DFT results

Ba2MnS4 (#139)
functional: r2SCAN+SOC
anisotropy constant K: -0.11 MJ/m³
MCA energy: -0.12 meV per magnetic atom
net spin magnetization: 0.21 T

Sr5Ag3 (#140)
functional: r2SCAN meta-GGA
average QTAIM atomic volume of Sr: 26.6 Å^3
average QTAIM atomic volume of Ag: 49.9 Å^3